Task: estimate the PET-OMAD-S+D3(BJ) (machine-learned potential) result for Cd4Br5Cl3 (space group Pm, no. 6).
Answer: volume 25.6 Å³ per atom

Q: What does HSE06+SOC give for valence-band holes in BaS2 (barium disulfide) (space group C2/c, no. 15)?
A: The highest power factor over relaxation time (300 K) is 17 ×10¹⁰ W/(m K² s), the highest power factor over relaxation time (600 K) is 35 ×10¹⁰ W/(m K² s) and the highest power factor over relaxation time (900 K) is 44 ×10¹⁰ W/(m K² s).

Q: What does DFT-r2SCAN give for MnPt15In4 (space group P4/mmm, no. 123)?
A: The mean Bader charge (Mn) is 1.13 e, the mean Bader charge (Pt) is -0.38 e and the mean Bader charge (In) is 1.15 e.

Task: estimate the DFT-r2SCAN result for SrMgPtGe2 (space group I-4m2, no. 119) (under biaxial strain of +1.5% in the (001) plane) (remark: without LO-TO splitting).
Answer: highest zone-center phonon frequency 285 cm⁻¹

Task: estimate the DFT-HSE06 result for ScIn2AlO6 (space group R3, no. 146).
Answer: calculated least direct gap 4.23 eV and calculated band gap with spin-orbit coupling 4.23 eV

Task: estimate the DFT-r2SCAN result for CaScGa2Al2 (space group P-3m1).
Answer: nearest neighbours (Ga–Al) 2.52 Å, nearest neighbours (Sc–Al) 2.97 Å and nearest neighbours (Ca–Ga) 3.21 Å

Task: estimate the r²SCAN+rVV10 shifted to the HSE06 gap result for PbCPH6Br3 (space group Pm, no. 6).
Answer: refractive index at long wavelengths 2.09, electronic permittivity 4.37, refractive index at 589 nm 2.26, birefringence at long wavelengths 0.075, birefringence at 589 nm 0.091 and onset of direct absorption at 1 per μm 2.55 eV

Q: What does DFT-r2SCAN give for Sc2NiOs3 (space group R-3m, no. 166)?
A: The states at Fermi level with spin-orbit coupling is 0.50 per eV per atom and the cohesive energy with spin-orbit coupling is 6.45 eV/atom.

Q: What does r²SCAN+rVV10 with HSE06 band edges give for a Br-for-Se substitution in Nb2Se9 (space group P-1, no. 2) (2i site, fractional coordinates 0.23, 0.43, 0.09, growth regime where this defect forms most readily) (remark: further charges may be stable)?
A: The formation energy with Fermi level in mid gap is 0.54 eV.

Task: estimate the DFT-r2SCAN result for bcc elemental magnesium.
Answer: vibrational free energy (50 K) 32 meV/atom, vibrational free energy (100 K) 29 meV/atom, vibrational free energy (200 K) 11 meV/atom, vibrational free energy (298 K) -18 meV/atom, vibrational free energy (600 K) -148 meV/atom and vibrational free energy (1000 K) -380 meV/atom

Q: What does DFT-r2SCAN give for D1a WNi4?
A: The calculated band gap with spin-orbit coupling is 0.00 eV.

Q: What does DFT-r2SCAN give for Zr6Pd7Al16 (space group Fm-3m, no. 225)?
A: The resistivity rise at 300 K is 0.36 % per K, the resistivity at 77 K is 8.4 μΩ cm, the current weighted mean free path at 300 K is 8.8 nm, the Drude lifetime at 300 K is 14 fs, the electronic thermal conductivity by Wiedemann Franz at 300 K is 15 W/(m K) and the plasma energy is 2.7 eV.